Simulation summary

Q: What does r²SCAN give for Fe3Rh12Al (space group #123)?
A: The mean Bader charge (Fe) is 0.79 e, the mean Bader charge (Rh) is -0.37 e and the mean Bader charge (Al) is 2.05 e.

Task: estimate the r²SCAN result for Hf2Au (space group I4/mmm).
Answer: mean Bader charge (Au) -1.52 e

Task: estimate the r2SCAN+rVV10 result for C8H4FNO2 (space group #14).
Answer: mean Bader charge (C) 0.44 e, mean Bader charge (H) 0.23 e, mean Bader charge (O) -1.18 e, mean Bader charge (N) -1.35 e and mean Bader charge (F) -0.68 e

Task: estimate the r²SCAN result for Ca2MgPt3Al4 (space group #115).
Answer: mean Bader charge (Ca) 1.41 e, mean Bader charge (Mg) 1.49 e, mean Bader charge (Pt) -3.19 e and mean Bader charge (Al) 1.32 e

Q: What does r²SCAN give for U2Al3C4 (space group #194)?
A: The mean Bader charge (U) is 1.67 e, the mean Bader charge (Al) is 2.33 e and the mean Bader charge (C) is -2.58 e.

Task: estimate the r2SCAN+rVV10 result for K3Pm2DyS6 (space group C2/m).
Answer: mean Bader charge (K) 0.80 e, mean Bader charge (Pm) 1.95 e, mean Bader charge (Dy) 1.97 e and mean Bader charge (S) -1.38 e

Q: What does r2SCAN+rVV10 give for Rb2GeOSe2 (space group #12)?
A: The mean Bader charge (Rb) is 0.82 e, the mean Bader charge (Ge) is 1.62 e, the mean Bader charge (O) is -1.30 e and the mean Bader charge (Se) is -0.98 e.

Task: estimate the r²SCAN result for MgCuIn (space group #189).
Answer: mean Bader charge (Mg) 1.56 e, mean Bader charge (Cu) -1.00 e and mean Bader charge (In) -0.56 e